Rb3V3O8 (space group P-3m1) was studied in PBE+U, where its cell volume V (Z = 1) equals 233.9 Å³.

Ge2ZrTiO6 (space group P4mm) was studied in DFT (PBE), where its unit cell volume (10 atoms) equals 138.6 Å³.

TiV5GaSb (space group Pmm2) was studied in r2SCAN meta-GGA, where its unit cell volume equals 119.8 Å³, its number of atoms in the cell equals 8 and its volume per atom equals 14.97 Å³.

Au4Si (space group Im-3m) was studied in HSE06 hybrid DFT, where its cell volume equals 195.4 Å³, its number of formula units Z equals 2 and its volume per atom equals 19.54 Å³.

NdTl3 (space group Pm-3m) was studied in r2SCAN meta-GGA, where its unit-cell volume (4 atoms) equals 110.4 Å³.

Within HISS, Ti3RuCN3 (space group P4mm) is found to have a cell volume V of 76.09 Å³ and a number of atoms in the cell of 8.

Na4HgTl3 (space group P-4m2) was studied in PET-OMAD-S (machine-learned potential), where its cell volume equals 201.1 Å³, its number of formula units Z equals 1 and its volume per atom equals 25.14 Å³.

FeCo5Ga4 (space group P4/mmm) was studied in r2SCAN meta-GGA, where its unit cell volume equals 116.3 Å³ and its number of atoms in the cell equals 10.

Al3Mo2Cu (space group P4/mmm) was studied in r2SCAN+D3(BJ)-ATM, where its cell volume equals 87.83 Å³, its number of formula units Z equals 1 and its volume per atom equals 14.64 Å³.

SrNiH6 (space group R-3m) was studied in MACE-MPA-0+D3(BJ) (machine-learned potential), where its unit-cell volume (hexagonal axes) equals 218.9 Å³ and its number of formula units Z equals 3.

Within DFT (PBEsol), Y3SbTe2 (space group C2/m) is found to have a unit-cell volume (24 atoms) of 679.9 Å³.

Within DFT (PBEsol), CdZn3O4 (space group P-4m2) is found to have a unit cell volume (8 atoms) of 102.1 Å³ and a volume per atom of 12.76 Å³.

Within DFT (PBEsol), BaPtO3 (space group Cmcm) is found to have a unit cell volume of 268.8 Å³ and a number of atoms in the cell of 20.

Pb2SeTe (space group R-3m) was studied in DFT-LDA, where its conventional cell volume (hexagonal axes) equals 353.6 Å³, its number of atoms in the cell equals 12 and its volume per atom equals 29.47 Å³.

ScInGa2O6 (space group R3) was studied in SevenNet-l3i5 (machine-learned potential), where its cell volume (hexagonal axes) equals 337.5 Å³ and its number of formula units Z equals 3.

Within PET-MAD-S 1.6 (machine-learned potential), Al3GaN4 (space group P-43m) is found to have a unit-cell volume of 85.42 Å³ and a number of atoms in the cell of 8.

Within DFT (PBEsol), Sc6TeSSe (space group Cm) is found to have a unit cell volume of 370.4 Å³ and a number of formula units Z of 2.

Within r2SCAN meta-GGA, In4Al3N7 (space group R3m) is found to have a unit cell volume (hexagonal axes, Z = 3) of 559.1 Å³.

Within DFT (PBE), InNbO3 (space group C2/m) is found to have a unit cell volume (Z = 4) of 401.2 Å³.

Within PET-OMat-S (machine-learned potential), Si3Ge13 (space group P3m1) is found to have a volume of the unit cell of 370.2 Å³ and a number of atoms in the cell of 16.

Co5RhNi5 (space group P1) was studied in DFT (PBEsol), where its volume of the unit cell (Z = 1) equals 118.3 Å³.

Nb4NiP (space group P4/mcc) was studied in PET-OMat-S (machine-learned potential), where its cell volume (12 atoms) equals 190.8 Å³.

Within SevenNet-0 (machine-learned potential), Hf3PbO (space group Cmcm) is found to have a conventional cell volume (20 atoms) of 366.3 Å³.

Within r2SCAN meta-GGA, Ga2B2AsP3 (space group Pm) is found to have a cell volume (Z = 1) of 129.4 Å³.